PET-MAD-S 1.6 (machine-learned potential) predicts that rock-salt NaF has a volume of the unit cell (Z = 4) of 97.20 Å³ and a volume per atom of 12.15 Å³.
PET-MAD-S 1.6+D3(BJ) (machine-learned potential) gives Al2InGaN4 (space group Amm2) a unit-cell volume of 188.2 Å³, a number of formula units Z of 2 and a volume per atom of 11.76 Å³.